Calculated properties

Formula & Space group & Functional & Result \\
\hline
LaLuO$_3$ (lanthanum lutetium oxide) & P3m1, #156 & r2SCAN+rVV10 & cell volume V 71.36 Å³; number of atoms in the cell 5 \\
Ti6InGa & Pmma & r2SCAN meta-GGA & unit-cell volume 275.7 Å³; number of atoms in the cell 16 \\
Ti2IrCu5 & C222 & DFT (PBEsol) & conventional cell volume 204.7 Å³; number of atoms in the cell 16 \\
Zr2AgIn & Cmmm & MS0 & conventional cell volume 165.3 Å³; number of atoms in the cell 8; volume per atom 20.67 Å³ \\
ScGaO3 & R3c & DFT-LDA & unit-cell volume (hexagonal axes, Z = 6) 311.7 Å³ \\
Na$_2$O (disodium oxide) & Fm-3m, #225 & DFT (PBEsol) & unit cell volume (12 atoms) 167.7 Å³ \\
anti-K2NiF4-type Ca$_4$Sb$_2$O & - & DFT (PBE) & volume of the unit cell (Z = 2) 361.9 Å³; volume per atom 25.85 Å³ \\
Y$_7$Zr$_8$NbN$_{16}$ & P-1, #2 & r2SCAN meta-GGA & cell volume (32 atoms) 413.8 Å³ \\
LaBC & I4mm, #107 & r2SCAN meta-GGA & unit cell volume (6 atoms) 114.1 Å³; volume per atom 19.01 Å³ \\
Ca2Ru3O8 & R-3m & r2SCAN meta-GGA & unit cell volume (hexagonal axes, Z = 6) 982.8 Å³ \\
K$_6$O$_2$S & P-31m, #162 & SCAN & conventional cell volume (9 atoms) 273.9 Å³; volume per atom 30.43 Å³ \\
Y$_4$Rh$_9$Si$_5$ & R-3m, #166 & r2SCAN meta-GGA & volume of the conventional unit cell (hexagonal axes, 54 atoms) 879.1 Å³; volume per atom 16.28 Å³ \\
perovskite barium hafnium sulfide & - & PET-OMat-S (machine-learned potential) & unit cell volume 498.1 Å³; number of atoms in the cell 20; volume per atom 24.90 Å³ \\
TaPbGe$_2$ & P-4m2, #115 & DFT (PBEsol) & unit cell volume 113.3 Å³; number of formula units Z 1 \\
VRh & Cmmm & r2SCAN meta-GGA & unit cell volume (Z = 4) 107.4 Å³ \\
CrN (chromium mononitride) & R-3m, #166 & DFT (PBE) & conventional cell volume (hexagonal axes, Z = 9) 145.4 Å³ \\
C15 ZrMo$_2$ & - & HSE06 hybrid DFT & cell volume 432.2 Å³; number of atoms in the cell 24 \\
CaAgSb & Pnma & DFT-LDA & conventional cell volume 277.2 Å³; number of atoms in the cell 12; volume per atom 23.10 Å³ \\
SiO$_2$ (silicon dioxide) & P6$_4$22, #181 & DFT (PBE) & unit cell volume (9 atoms) 126.2 Å³; volume per atom 14.02 Å³ \\
ZnCu$_2$ & I4/mmm, #139 & PET-MAD-S 1.6 (machine-learned potential) & cell volume V 72.59 Å³; number of formula units Z 2 \\
BaAlO(BO$_3$) & P2$_1$2$_1$2$_1$, #19 & r2SCAN meta-GGA & conventional cell volume 411.3 Å³; number of atoms in the cell 28 \\
SrZnPF & P4/nmm, #129 & r2SCAN meta-GGA & unit-cell volume (Z = 2) 145.2 Å³ \\
MgBe$_2$N$_2$ & P-3m1, #164 & CHGNet 0.3.0 (machine-learned potential) & unit cell volume 38.68 Å³; number of formula units Z 1; volume per atom 7.736 Å³ \\
Y$_2$Pd$_{12}$BiSb & I4/mmm, #139 & BEEF-vdW & conventional cell volume (32 atoms) 568.5 Å³; volume per atom 17.77 Å³ \\